Simulation summary

Formula  Space group  Theory  Result
wolframite indium tantalate  -  PET-OMat-S+D3(BJ) (machine-learned potential)  unit cell volume 147.8 Å³; number of formula units Z 2
PtLaAs  P6$_{3}$/mmc  DFT-r2SCAN  unit-cell volume 270.4 Å³; number of atoms in the cell 12
Ni$_{3}$Pt$_{3}$Mo  P6$_{3}$/m  DFT-r2SCAN  unit cell volume 186.1 Å³; number of formula units Z 2
Y4Ir2Pd  R-3m  PET-OMat-S (machine-learned potential)  unit cell volume (hexagonal axes) 484.2 Å³; number of formula units Z 3; volume per atom 23.06 Å³
ScGe2SbTe5  P3m1  DFT (LDA)  unit cell volume (9 atoms) 248.0 Å³
ordered Mg$_{0.5}$Zn$_{0.5}$Se$_{0.75}$Te$_{0.25}$  Cm  revPBE  cell volume V (16 atoms) 455.0 Å³
VMg$_{3}$O$_{4}$  P2/c  r²SCAN+U  unit cell volume 152.0 Å³; number of atoms in the cell 16
bütschliite K$_{2}$CaC$_{2}$O$_{6}$  -  SCAN  volume of the unit cell (hexagonal axes, 33 atoms) 445.5 Å³; volume per atom 13.50 Å³
SnPb$_{3}$STe$_{3}$  R3m  DFT-r2SCAN  conventional cell volume (hexagonal axes, 24 atoms) 771.6 Å³
PbKOF  P4/nmm  HSE06+D3  volume of the unit cell (Z = 2) 173.7 Å³
BiSnAu$_{2}$  Pmmn  DFT-r2SCAN  unit-cell volume (8 atoms) 194.7 Å³
SrTi(PO4)2  C2/c  DFT-HSE06  cell volume (Z = 4) 629.3 Å³
Cr2(CN2)3  R-3c  DFT-r2SCAN  volume of the conventional unit cell (hexagonal axes, Z = 6) 731.9 Å³
NbTaTl$_{2}$O$_{6}$  P4/mmm  DFT-PBEsol  unit cell volume 131.4 Å³; number of formula units Z 1
LaAgGa2  R-3m  HSE03  cell volume V (hexagonal axes) 274.1 Å³; number of atoms in the cell 12
Zn$_{3}$CdSeS$_{3}$  Amm2  DFT-PBEsol  cell volume V 340.5 Å³; number of formula units Z 2; volume per atom 21.28 Å³
Mo$_{4}$Si  P$\bar{4}$m2  DFT-r2SCAN  unit cell volume 1187 Å³; number of formula units Z 16
Co  Fd-3m  PET-OMat-S (machine-learned potential)  unit cell volume (24 atoms) 273.6 Å³; volume per atom 11.40 Å³
PaHSeBr  R3m  r²SCAN+rVV10  volume of the unit cell (hexagonal axes, 12 atoms) 272.5 Å³
KCu4S3  P4/mmm  DFT-PBE  cell volume V (Z = 1) 142.6 Å³
CaPdAs2  Cmcm  r²SCAN+rVV10  volume of the conventional unit cell (Z = 4) 347.8 Å³
RuInSr$_{2}$O$_{6}$  Fm$\bar{3}$m  DFT-r2SCAN  cell volume V (Z = 4) 526.4 Å³
AgAu$_{3}$Sr$_{2}$  Fmmm  PET-OMat-S (machine-learned potential)  cell volume V 1267 Å³; number of formula units Z 8
Cu$_{21}$La$_{24}$Sb$_{32}$  R3  DFT-r2SCAN  conventional cell volume (hexagonal axes) 5777 Å³; number of formula units Z 3
InB$_{3}$N$_{4}$  Amm2  DFT-r2SCAN  unit cell volume (Z = 2) 157.0 Å³; volume per atom 9.813 Å³
Bi$_{3}$ScO$_{4}$Se$_{2}$  Amm2  DFT-PBE  cell volume 365.3 Å³; number of atoms in the cell 20; volume per atom 18.27 Å³
Ga$_{4}$IrCo$_{3}$  I4/mmm  DFT-r2SCAN  unit-cell volume (16 atoms) 197.4 Å³
BaPd₂CSe  P4mm  DFT-PBEsol  cell volume V (Z = 1) 94.41 Å³
SnPbS$_{3}$  R3m  rev-vdW-DF2  unit cell volume (hexagonal axes) 367.8 Å³; number of atoms in the cell 15
Y2ScInN4  Cm  PET-OMAD-S (machine-learned potential)  volume of the unit cell 209.7 Å³; number of formula units Z 2
GaSnAgF$_{6}$  P3  DFT (LDA)  unit cell volume (9 atoms) 108.3 Å³
lanthanum vanadite (LaVO$_{3}$)  Imma  SevenNet-l3i5 (machine-learned potential)  volume of the unit cell 252.2 Å³; number of formula units Z 4; volume per atom 12.61 Å³